Ce4Y2O11 (P-4m2) by DFT-r2SCAN -> mean electron mass 14.00 electron masses
BaO₃Zn₂ (Immm) by HSE06 with spin-orbit coupling where it matters, over all directions -> mean electron mass 0.34 electron masses
Hg₂InLiS₂Se₂ (C2), 1/1 superlattice by DFT-r2SCAN -> mean electron mass 0.14 electron masses
F₄HgTl₄ (I4/m) by r2SCAN+rVV10 -> mean electron mass 0.36 electron masses
Cl₂ITl (P6₃/mmc) by r2SCAN+rVV10 -> mean electron mass 1.10 electron masses
Cl₈MgPb₃ (R-3m) by r2SCAN+rVV10 -> mean electron mass 0.79 electron masses
F₆LiSiTl (P312) by DFT-r2SCAN -> mean electron mass 0.92 electron masses
ordered AlP₀.₇₅As₀.₂₅ (R3m) by r2SCAN+D3(BJ) -> mean electron mass 0.32 electron masses